Calculated properties

- LiIn3P2Te2 in #115: SevenNet-l3i5 (machine-learned potential) cell volume (8 atoms) 239.9 Å³, volume per atom 29.99 Å³
- Sc2VC2 in C2/c: r²SCAN cell volume 271.5 Å³, number of formula units Z 4
- Ta2PtTe6 in C2/m: r2SCAN+rVV10 cell volume 492.3 Å³, number of atoms in the cell 18, volume per atom 27.35 Å³
- La3Ru8B6 in #69: r²SCAN cell volume (68 atoms) 954.0 Å³, volume per atom 14.03 Å³
- La4PdSn8 in #25: r²SCAN cell volume (13 atoms) 373.0 Å³, volume per atom 28.69 Å³
- K2TaBiO6 in #225: WC cell volume (Z = 4) 552.2 Å³
- NiPd5Si3 in #38: MACE-MPA-0 (machine-learned potential) cell volume 252.4 Å³, number of formula units Z 2
- La2V2B3 in #12: r²SCAN cell volume 257.7 Å³, number of formula units Z 2
- NbMoN2 in #51: PBEsol cell volume 81.50 Å³, number of atoms in the cell 8
- ordered BaZr0.5Ti0.5O3 in #225: PBE cell volume (40 atoms) 564.1 Å³
- Y3Ag4Sn2Si2 in Immm: r²SCAN cell volume (22 atoms) 467.7 Å³, volume per atom 21.26 Å³
- BaTi2O5 in #62: rigid-ion Morse (force field) cell volume (32 atoms) 441.9 Å³
- ordered Hf0.5Ti0.5O2 in #119: LDA cell volume 147.5 Å³, number of atoms in the cell 12, volume per atom 12.29 Å³
- GeSO3F4 in #5: r²SCAN cell volume (36 atoms) 517.3 Å³
- ordered MnSn0.5Ge0.5 in #59: r²SCAN cell volume 146.6 Å³, number of atoms in the cell 8, volume per atom 18.33 Å³
- Rb2CrCl4F2 in Fmmm: r2SCAN+U+rVV10 cell volume 866.2 Å³, number of formula units Z 4, volume per atom 24.06 Å³
- Zr4NiPt in #97: r²SCAN cell volume (12 atoms) 232.2 Å³
- Co3(BO3)(PO4) in #8: r2SCAN+U cell volume (48 atoms) 530.4 Å³
- Ag3Zn in I4/mmm: r²SCAN cell volume 131.8 Å³, number of atoms in the cell 8, volume per atom 16.47 Å³
- EuNi10P2 in #129: PBE+U cell volume (Z = 2) 312.3 Å³
- tetragonal TlInTe2: MS2 cell volume (16 atoms) 512.8 Å³
- alpha-cristobalite SiO2 in P41212: BKS (force field) cell volume 158.2 Å³, number of atoms in the cell 12
- Cs7Co7O16 in P-43m: r2SCAN+U cell volume 604.8 Å³, number of atoms in the cell 30, volume per atom 20.16 Å³
- Cs4Na4Ir2O9 in C2/m: r²SCAN cell volume (38 atoms) 682.1 Å³